First-principles data

monoclinic La2Cu2O5 (C2/m); PBEsol+DMFT (remark: doubtful: the run may have ended in a false, metastable or unconverged electronic or spin state); electronic heat capacity coefficient γ 18.684 mJ/(mol K²)